At the r²SCAN+rVV10 level, Mg2Bi in P4/nmm shows an energy above the ground-state hull of 91 meV/atom, an atomisation energy per atom of 2.23 eV per atom, a density of states at the Fermi energy of 0.41 per eV per atom, a bare linear specific-heat coefficient γb of 2.88 mJ/(mol K²), a crystal density of 5.61 g/cm3 and a ΔEf with SOC of -0.144 eV per atom.
At the r²SCAN level, SrPdAl in Pbcm shows an energy above the ground-state hull of 13 meV/atom, an atomisation energy per atom of 3.83 eV per atom, a density of states at the Fermi energy of 0.41 per eV per atom, a bare linear specific-heat coefficient γb of 2.88 mJ/(mol K²) and a crystal density of 5.30 g/cm3.
At the r²SCAN level, La5Ni5Zn2 in C2/m shows an energy above the ground-state hull of 51 meV/atom, an atomisation energy per atom of 4.08 eV per atom, a density of states at the Fermi energy of 0.56 per eV per atom, a bare linear specific-heat coefficient γb of 15.7 mJ/(mol K²) and a crystal density of 7.12 g/cm3.
According to r²SCAN+rVV10, Ti2NbSe6 in C2/m has an energy above the ground-state hull of 29 meV/atom, an atomisation energy per atom of 4.82 eV per atom, a density of states at the Fermi energy of 0.39 per eV per atom, a bare linear specific-heat coefficient γb of 8.19 mJ/(mol K²) and a crystal density of 5.40 g/cm3.
According to r²SCAN+rVV10, BaRhBi3 in I4mm has an energy above the ground-state hull of 71 meV/atom, an atomisation energy per atom of 3.66 eV per atom, a density of states at the Fermi energy of 0.61 per eV per atom, a bare linear specific-heat coefficient γb of 7.20 mJ/(mol K²), a crystal density of 9.72 g/cm3 and a ΔEf with SOC of -0.487 eV per atom.
According to r²SCAN, Ba5Zn2Sn in I4/mcm has an energy above the ground-state hull of 35 meV/atom, an atomisation energy per atom of 2.41 eV per atom, a density of states at the Fermi energy of 0.67 per eV per atom, a bare linear specific-heat coefficient γb of 12.56 mJ/(mol K²), a crystal density of 4.66 g/cm3 and a ΔEf with SOC of -0.358 eV per atom.
At the r²SCAN level, Pr2Pd2Cd in P4/mbm shows an energy above the ground-state hull of 0.0 meV/atom, a density of states at the Fermi energy of 0.60 per eV per atom, a bare linear specific-heat coefficient γb of 7.05 mJ/(mol K²) and a crystal density of 8.37 g/cm3.
At the r²SCAN level, Sc4Bi2AsSe in P2/m shows an energy above the ground-state hull of 52 meV/atom, an atomisation energy per atom of 4.52 eV per atom, a density of states at the Fermi energy of 0.35 per eV per atom, a bare linear specific-heat coefficient γb of 6.64 mJ/(mol K²), a crystal density of 6.61 g/cm3 and a ΔEf with SOC of -1.246 eV per atom.